Q: What does r²SCAN give for the (001) facet of tetragonal Na3PS4?
A: The surface energy σ is 0.34 J/m^2.

Task: estimate the HSE result for the (010) facet of HgGeSe (P21/m) (film 5.9 angstroms in thickness) (remark: doubtful: it includes the strain energy of another functional's geometry).
Answer: surface energy σ 0.16 J/m^2

Q: What does r²SCAN give for the (001) facet of Y3PSb2 (I4/mmm) (film 8.9 angstroms in thickness)?
A: The surface energy σ is 0.47 J/m^2.

Q: What does r2SCAN+rVV10 give for the (31-1) surface of Cd2Sn2Sb3P (C2)?
A: The surface energy σ is 0.55 J/m^2.

Q: What does r²SCAN give for the (130) facet of NaMg(SO4)F (C2/c) (terminated by 2 O, with OF beneath)?
A: The surface energy σ is 0.64 J/m^2.

Task: estimate the r²SCAN result for the (001) facet of CaPdO3 (Cmcm).
Answer: surface energy σ 1.62 J/m^2

Task: estimate the r²SCAN result for the (01-11) facet of Pd2Cu (P-3m1).
Answer: surface energy σ 1.53 J/m^2

Q: What does r²SCAN give for the (110) surface of Hf2NbAl (P4/mmm)?
A: The surface energy σ is 2.00 J/m^2.

Q: What does r2SCAN+rVV10 give for the (101) surface of KLi2As (Pmmn)?
A: The surface energy σ is 0.49 J/m^2.

Q: What does r2SCAN+rVV10 give for the (010) facet of Ca3SiO4Br2 (P-1) (film 14.6 angstroms in thickness) (remark: doubtful: it includes the strain energy of another functional's geometry)?
A: The surface energy σ is 0.66 J/m^2.

Task: estimate the HSE result for the (100) facet of SrIn5 (Cmmm) (film 7.0 angstroms in thickness) (remark: doubtful: it includes the strain energy of another functional's geometry).
Answer: surface energy σ 0.49 J/m^2

Task: estimate the r²SCAN result for the (011) facet of ScPtSi2 (Pnma).
Answer: surface energy σ 1.61 J/m^2

Q: What does r²SCAN give for the (10-10) facet of MgTa2O6 (P321)?
A: The surface energy σ is 1.33 J/m^2.

Task: estimate the r²SCAN result for the (101) facet of FeCo4Al (C2/m).
Answer: surface energy σ 2.38 J/m^2

Q: What does r²SCAN give for the (010) facet of Hf3Cr2Ga6 (Pmmn)?
A: The surface energy σ is 1.62 J/m^2.

Task: estimate the r²SCAN result for the (20-23) facet of hexagonal Laves phase ZrOs2.
Answer: surface energy σ 2.89 J/m^2

Q: What does r²SCAN give for the (11-20) facet of Ca9In3O2 (P-3m1)?
A: The surface energy σ is 0.72 J/m^2.

Task: estimate the r²SCAN result for the (100) facet of BaLa4Cu4FeO13 (P4/m) (terminated by half a plane of Ba, with CuO beneath).
Answer: surface energy σ 1.09 J/m^2

Task: estimate the r²SCAN result for the (10-12) facet of Cu3Ta7O19 (P63/m) (remark: may be polar).
Answer: surface energy σ 1.44 J/m^2

Q: What does r²SCAN give for the (01-11) facet of Na2Sn(PO4)2 (P-3)?
A: The surface energy σ is 0.54 J/m^2.

Q: What does r²SCAN give for the (210) facet of Mn3Sn (Fm-3m) (remark: perhaps lowered by a distortion)?
A: The surface energy σ is 1.13 J/m^2.

Q: What does r2SCAN+rVV10 give for the (130) facet of Bi3InS6 (Cmc21) (S-terminated, with BiS beneath)?
A: The surface energy σ is 0.45 J/m^2.

Task: estimate the r²SCAN result for the (10-11) facet of Sc3Ni8Ag (R3m).
Answer: surface energy σ 2.04 J/m^2

Task: estimate the r²SCAN result for the (121) facet of La4NiS3 (P2/c) (nonmagnetic calculation).
Answer: surface energy σ 0.66 J/m^2

Task: estimate the r2SCAN+rVV10 result for the (011) facet of Ca4Al2Ge2O10(O2) (P1).
Answer: surface energy σ 1.08 J/m^2

Q: What does r²SCAN give for the (101) facet of KBaAuTe (P4/nmm)?
A: The surface energy σ is 0.30 J/m^2.

Task: estimate the r²SCAN result for the (21-30) facet of Ta2MnFe3 (P63/mmc).
Answer: surface energy σ 2.90 J/m^2

Task: estimate the r²SCAN result for the (110) surface of Y2ScAlO6 (P42).
Answer: surface energy σ 1.30 J/m^2

Task: estimate the r2SCAN+rVV10 result for the (100) surface of BaHgTe2 (Pa-3).
Answer: surface energy σ 0.32 J/m^2

Task: estimate the HSE result for the (11-20) facet of Cr3N (P6322) (film 4.6 angstroms in thickness) (remark: doubtful: it includes the strain energy of another functional's geometry).
Answer: surface energy σ 2.55 J/m^2